A film with its surfaces parallel to the (11-20) planes of IrRhZn4Si2 (about 8 Å thick, with Ru for the outermost Ir) was studied in GGA-PBEsol, where its density of states within about 0.2 eV of the Fermi level equals 0.497 states/eV per atom.